Calculated properties

ZnGeP₂ (110)/ZnSiAs₂ (110) was studied in r2SCAN+rVV10 with dielectric-dependent hybrid r2SCAN band edges (remark: not checked against measurements), where its valence offset (film less substrate) equals -0.21 eV and its conduction offset (film less substrate) equals -0.10 eV.
Within r2SCAN+rVV10, BaZnTiSe₄ (No. 125) is found to have a rms displacement at 298 K (Se, c) of 0.106 Å and a rms displacement at 298 K (Se, perpendicular to c) of 0.122 Å.
Rb3MgTiBr9 (P3m1) was studied in r2SCAN with independent particles and HSE06's gap, where its spread of the onset of absorption between polarisations equals 0.10 eV, its electronic permittivity by independent particles equals 3.69, its limiting solar efficiency of a film 500 nm thick equals 14.7 % and its absorption coefficient at 589 nm equals 0.00 per μm.
a ScAl₃N₄ (010)/Ti (10-11) junction, which rearranged was studied in r2SCAN+rVV10 (remark: this method missed its lab check), where its static permittivity of the film's bulk crystal along the normal equals 9.08 and its electronic permittivity of the film's bulk crystal along the normal equals 4.82.
Within r2SCAN+rVV10, Cs₂KCa₂Br₇ (No. 139) is found to have a mean Bader basin volume (Cs) of 41.0 Å³, a mean Bader basin volume (K) of 26.9 Å³, a mean Bader basin volume (Ca) of 13.0 Å³ and a mean Bader basin volume (Br) of 43.6 Å³.
ordered Cd₀.₂₅Zn₀.₇₅Se₀.₇₅Te₀.₂₅ (No. 25) was studied in GGA-PBEsol, where its formation energy equals -0.56 eV per atom.
RbBe₂Br₅ (No. 5) was studied in HSE, where its theoretical least direct gap equals 6.08 eV, its theoretical band gap with spin-orbit coupling equals 5.91 eV and its theoretical least direct gap with spin-orbit coupling equals 5.91 eV.
Ba₂HfS₄ (No. 62) was studied in r2SCAN+rVV10, where its electron mass (along a) equals 0.55 m_e, its electron mass (along c) equals 0.57 m_e and its electron mass (along b) equals 0.61 m_e.
GaAl₂As₃ (No. 36) was studied in r²SCAN, where its hole mass (harmonic mean over directions) equals 0.278 m_e.
ScPtSi₂ (No. 62) was studied in r²SCAN, where its theoretical band gap with spin-orbit coupling equals 0.00 eV.
tetragonal pentamolybdenum trisilicide was studied in r²SCAN (remark: without LO-TO splitting), where its highest zone-center phonon frequency equals 483 cm⁻¹.
Hf₅C₂ (No. 164) was studied in r²SCAN, where its density equals 12.72 g/cm³, its cohesive energy equals 7.35 eV/atom and its states at Fermi level equals 0.417 per eV per atom.
Within r²SCAN, Bi₃In₄S₁₀ (No. 2) is found to have a hole mass (at 9° from a) of 0.86 m_e, a hole mass (at 14° from the normal to the ac plane) of 3.4 m_e and a hole mass (at 14° from c) of 6.9 m_e.
TaAlGe (No. 15) was studied in r²SCAN, where its permittivity at 633 nm (ε1) equals 7.5 and its permittivity at 633 nm (ε2) equals 20.
a LaGe contact on ZnS (110) was studied in r2SCAN with HSE06 band edges (remark: this method failed its lab check), where its electron barrier equals 0.82 eV and its hole barrier equals 2.54 eV.
Within r²SCAN, Mg2Ni2Cu (P4/mbm) is found to have an interband ε2 (0.5 eV) of 27, an interband ε2 (0.75 eV) of 46, an interband ε2 (1 eV) of 28, an interband ε2 (1.25 eV) of 19, an interband ε2 (1.5 eV) of 23 and an interband ε2 (2 eV) of 20.